Computed values

r2SCAN predicts that UAl4 [Imma] has a nearest-neighbour spacing d(Al–Al) of 2.62 angstrom and a U–Al nearest-neighbor distance of 3.07 angstrom.
r2SCAN+rVV10 gives tetragonal copper tungsten sulfide (Cu2WS4) [P-42m] a bulk modulus B of 30 GPa.
r2SCAN+U shifted to the HSE06 gap gives Ruddlesden-Popper BaLa2Fe2O7 a n(0) of 2.17, a high-frequency dielectric constant of 4.73, a n at 589 nm of 2.25, a long-wavelength birefringence of 0.030, a Δn(589 nm) of 0.029 and a Vd of 22.
r2SCAN+rVV10 predicts that C16H11N3 [P-1] has a stiffness matrix element C45 of 1.4 GPa, a stiffness matrix element C46 of -0.1 GPa and a stiffness matrix element C56 of 1.3 GPa.
rev-vdW-DF2 predicts that trigonal Hf4TiSe5Te5 [P3m1] (uniaxial strain ε = +0.75% along [1-100]) has an average DOS within approximately ±0.4 eV of the Fermi level of 0.331 states/eV per atom, an E_strained − E_unstrained of 0.389 meV atom⁻¹ and a uniaxial tensile stress (negative in compression) of 0.666 GPa.
r2SCAN gives W2CoRh [P4/mmm] a W–Co nearest-neighbor distance of 2.64 angstrom and a nearest-neighbour spacing d(Rh–Rh) of 2.72 angstrom.
r2SCAN predicts that MnNiRuSi [F-43m] has a Mn–Ni nearest-neighbor distance of 2.52 angstrom, a Mn–Ru nearest-neighbor distance of 2.52 angstrom and a Ni–Si nearest-neighbor distance of 2.52 angstrom.
r2SCAN+U gives orthorhombic LaCr2CmO6 [Pmc2_1] a conduction-band effective mass along a of 0.86 m₀, a conduction-band effective mass along b of 1.4 m₀ and a me*[001] of 1.4 m₀.
r2SCAN predicts that orthorhombic Ti16Os16Ir16Ga15Ge [Fmm2] has a bulk modulus B of 260 GPa.
r2SCAN+SOC gives monoclinic K2TlInBr4 [P2/m] a r²SCAN energy gap with spin-orbit interaction of 2.99 eV.
r2SCAN+rVV10 with HSE06 band edges gives N_Sb in monoclinic KSb [P2_1/c] (lattice site 4e (0.32, 0.6, 0.29), growth environment where the defect forms most readily) an E_f(q = +2, EF = E_VBM) of 2.83 eV, an E_f(q = +1, EF = E_VBM) of 2.54 eV, an E_f(q = 0, EF = E_VBM) of 2.75 eV, an E_f(q = -1, EF = E_VBM) of 3.90 eV and an E_f(q = -2, EF = E_VBM) of 5.46 eV.
r2SCAN gives Ni2IrInB [P4/mmm] (remark: metallic, and in good metals electrons carry most of the heat) a κe at 300 K (Wiedemann–Franz, PBEsol) of 17 W/m-K, a compressional wave velocity of 4.92 km s⁻¹, a vt of 2.29 km s⁻¹, a mean sound velocity vm of 2.58 km s⁻¹, a Debye characteristic temperature of 330 K and a lower limit of lattice thermal conductivity of 0.97 W/m-K.
In experiments on GeO2 (P42/mnm), the bulk modulus is 265 GPa (rutile, single crystal, isothermal, K' assumed 4, diamond anvil cell XRD), the shear modulus is 150.9 GPa (rutile, 293 K, Hill average of single-crystal elastic constants, ultrasonic pulse) and the Young's modulus is 378 GPa (tetragonal). HSE06 gives argutite (germanium dioxide) a HSE06 bulk modulus of 253 GPa, a shear modulus (HSE06) of 151 GPa and an E (HSE06) of 377 GPa.
r2SCAN predicts that orthorhombic SrRhSn4 [Cmcm] has an electric field gradient Vzz at Sr of 2.09 ×10²¹ V/m², an EFG asymmetry parameter η at the Sr site of 0.48, a magnitude of the Sr quadrupole coupling constant of 15.4 MHz, a highest ν_NQR(Sr) of 2.52 MHz, an electric field gradient Vzz at Rh of 2.54 ×10²¹ V/m² and an EFG asymmetry parameter η at the Rh site of 0.09.
r2SCAN+rVV10 gives NbCl4 [C2/m] an electric field gradient Vzz at Nb of -2.98 ×10²¹ V/m², an EFG asymmetry parameter η at the Nb site of 0.65, a magnitude of the Nb quadrupole coupling constant of 23.1 MHz and a highest ν_NQR(Nb) of 3.71 MHz.
r2SCAN gives orthorhombic MgCo2Sn2 [Pmmn] a worst-axis ρ0λ of 32.1 ×10⁻¹⁶ Ω m².
r2SCAN gives tetragonal Tm2TeO6 [P4_2/mnm] (remark: 4f levels left out) a calculated bandgap energy of 3.56 eV.
HSE06+SOC predicts that electrons in defect chalcopyrite magnesium gallium selenide has a peak thermoelectric power factor per relaxation time at 600 K for a thermopower magnitude of 100 μV/K or more of 4.9 ×10¹⁰ W/(m K² s) and a peak thermoelectric power factor per relaxation time at 900 K for a thermopower magnitude of 100 μV/K or more of 9.9 ×10¹⁰ W/(m K² s).
r2SCAN gives PrIrGe [Pnma] a density of states at the Fermi energy including spin-orbit interaction of 0.36 per eV per atom.
r2SCAN+rVV10 predicts that orthorhombic Zr3Bi2Te [Cmcm] has a bulk modulus B of 96 GPa.
r2SCAN predicts that BaCa2Mg [I4/mmm] has a magnitude of the Mg quadrupole coupling constant of 1.21 MHz and a highest ν_NQR(Mg) of 0.363 MHz.
r2SCAN gives orthorhombic LaMg5Rh6 [Cmmm] an ε′(633 nm) of -5.5 and a dielectric loss factor ε″ at 633 nm wavelength of 19.
r2SCAN predicts that hexagonal Zr6IrSn2 [P-62m] has an electric field gradient Vzz at Sn of 16.2 ×10²¹ V/m² and an EFG asymmetry parameter η at the Sn site of 0.00.
PET-OMAD-S (machine-learned potential) predicts that orthorhombic InAlPAs [P222_1] (remark: without LO-TO splitting) has a top zone-centre optical mode of 389 cm^-1.